| compound | symmetry | functional | result |
|---|---|---|---|
| Ac4CoCl5 | Immm | r2SCAN+rVV10 | shortest Co–Ac bond length 2.86 Å; shortest Ac–Cl bond length 3.05 Å |
| C12H16FeN2O8 | P-1, no. 2 | r2SCAN+rVV10 | shortest H–O bond length 0.98 Å; shortest H–C bond length 1.08 Å; shortest C–O bond length 1.26 Å; shortest N–C bond length 1.34 Å; smallest carbon–carbon separation d_min 1.38 Å; shortest Fe–O bond length 2.10 Å |
| cesium sodium osmium oxide CsNaOs2O8 | P-3m1, no. 164 | DFT-r2SCAN | shortest Os–O bond length 1.74 Å; shortest Na–O bond length 2.35 Å; shortest Cs–O bond length 3.16 Å |
| elemental manganese (Mn) | Im-3m, no. 229 | DFT-r2SCAN | smallest manganese–manganese separation d_min 2.69 Å |
| Cr3P4O14 | P21/c, no. 14 | r2SCAN+U | shortest P–O bond length 1.49 Å; shortest Cr–O bond length 1.95 Å |
| scandium titanium tin nitride Sc2TiSnN | P4/mmm, no. 123 | DFT-r2SCAN | shortest Ti–N bond length 2.06 Å; shortest Sc–N bond length 2.25 Å; shortest Sc–Sn bond length 3.05 Å |
| SrNiSn3 intermetallic | I4mm, no. 107 | DFT-r2SCAN | shortest Ni–Sn bond length 2.49 Å; shortest Sr–Sn bond length 3.43 Å |
| platinum gallium oxide Pt3GaO8 | R-3m, no. 166 | r2SCAN+rVV10 | shortest Pt–O bond length 2.00 Å; shortest Ga–O bond length 2.01 Å |
| C13H15NO5 | P-1, no. 2 | r2SCAN+rVV10 | shortest H–N bond length 1.04 Å; shortest C–H bond length 1.08 Å; shortest C–O bond length 1.22 Å; smallest carbon–carbon separation d_min 1.36 Å |
| PdCu2Ag | Fm-3m | DFT-r2SCAN | shortest Cu–Ag bond length 2.61 Å; shortest Pd–Cu bond length 2.61 Å |
| Cu3Zn intermetallic | Pmmn, no. 59 | DFT-r2SCAN | smallest copper–copper separation d_min 2.54 Å; shortest Cu–Zn bond length 2.56 Å |
| hafnium nickel aluminum nitride Hf3NiAl2N | Fd-3m, no. 227 | DFT-r2SCAN | shortest Hf–N bond length 2.23 Å; shortest Ni–Al bond length 2.55 Å |
| FeCo4 intermetallic | C2/m, no. 12 | DFT-r2SCAN | smallest cobalt–cobalt separation d_min 2.42 Å; shortest Fe–Co bond length 2.43 Å |
| potassium platinum silver boride KPt6AgB2 | P6/mmm, no. 191 | DFT-r2SCAN | shortest Pt–B bond length 2.17 Å; shortest K–Ag bond length 2.79 Å |
| Ti3Fe2Ag intermetallic | P4/mmm, no. 123 | DFT-r2SCAN | shortest Ti–Fe bond length 2.54 Å; shortest Ti–Ag bond length 2.90 Å |
| Tl4SmDy3S8 | R-3m | r2SCAN+rVV10 | shortest Dy–S bond length 2.74 Å; shortest Sm–S bond length 2.79 Å; shortest Tl–S bond length 3.18 Å |
| MgTlAsI6 | P312, no. 149 | r2SCAN+rVV10 | shortest As–I bond length 2.87 Å; shortest Mg–I bond length 2.91 Å; shortest Tl–I bond length 3.40 Å |
| Co28Ni intermetallic | I-43m, no. 217 | DFT-r2SCAN | smallest cobalt–cobalt separation d_min 2.20 Å; shortest Co–Ni bond length 2.65 Å |
| Ag2In intermetallic | C2/c, no. 15 | DFT-r2SCAN | smallest silver–silver separation d_min 2.93 Å; shortest Ag–In bond length 2.93 Å |
| RbPuS2O8 | P2/c, no. 13 | DFT-r2SCAN | shortest S–O bond length 1.45 Å; shortest Pu–O bond length 2.39 Å; shortest Rb–O bond length 2.99 Å |
| Sc2NiCuGa4 intermetallic | Amm2, no. 38 | DFT-r2SCAN | shortest Ni–Ga bond length 2.44 Å; shortest Cu–Ga bond length 2.47 Å; shortest Sc–Ni bond length 2.69 Å; shortest Sc–Cu bond length 2.72 Å |
| V13Al3 intermetallic | Amm2, no. 38 | DFT-r2SCAN | smallest vanadium–vanadium separation d_min 2.54 Å; shortest V–Al bond length 2.63 Å |
| Ca4Al2(CO3)(OH)12·5H2O | P1 | r2SCAN+rVV10 | shortest H–O bond length 0.96 Å; shortest C–O bond length 1.28 Å; shortest Al–O bond length 1.89 Å; shortest Ca–O bond length 2.33 Å |
| rubidium lithium neptunium sulfide Rb2LiNpS4 | P2/m, no. 10 | r2SCAN+rVV10 | shortest Np–S bond length 2.50 Å; shortest Li–S bond length 2.67 Å; shortest Rb–S bond length 3.22 Å |